formula, symmetry, theory, remark, total spin moment [μB/formula unit]
Ga2SiS, "I-42d, No. 122", r2SCANh, -, 0.00
potassium cyanate (KOCN), "Amm2, No. 38", DFT-r2SCAN, -, 0.00
InNi4, "Immm, No. 71", BEEF-vdW, another spin order may be lower, 1.33
MoIn26SnP26, "F-43m, No. 216", r2SCANh, the magnetic order is undecided, 2.00
Ni4Ga3Ge4, "R3m, No. 160", DFT-r2SCAN, -, 0.00
Ca2MnO3, "Immm, No. 71", r2SCAN+rVV10, other calculations of this phase find no net moment, 3.42
RaSr2Ge2Si2Se, "I4cm, No. 108", r2SCAN+rVV10, -, 0.00
Li3PH2, "P4mm, No. 99", r2SCAN+rVV10, -, 0.00
SrLa14Y, "P4/mmm, No. 123", DFT-r2SCAN, -, 0.00
Pb5Sn4Te10, "C2/m, No. 12", DFT-PBEsol, -, 0.00
BiUTe, "I4/mmm, No. 139", r2SCAN+rVV10, -, 0.00
KPtSb, "P63/mmc, No. 194", DFT-PBE, -, 0.00